Computed values

Compound & Space group & System & Functional & Seebeck coefficient α for a doping density of 1e+18/cm³ at 600 K [μV K⁻¹] & Seebeck coefficient α for a doping density of 1e+19/cm³ at 600 K [μV K⁻¹] & Seebeck coefficient α for a doping density of 1e+20/cm³ at 600 K [μV K⁻¹] & Seebeck coefficient α for a doping density of 1e+21/cm³ at 600 K [μV K⁻¹] \\
\hline
GeSbTe$_{3}$ & R$\bar{3}$ & p-type carriers & HSE06 + SOC & 240 & 373 & 192 & 51 \\